Calculated properties

Within r2SCAN with HSE06 band edges, Na vacancy in Na3Ag3W2O6F6 [R-3] (site 3a at 0 0 0, in equilibrium with the phases into which the crystal would decompose) (remark: further charges may be stable) is found to have a formation energy with Fermi level in mid gap of -0.10 eV.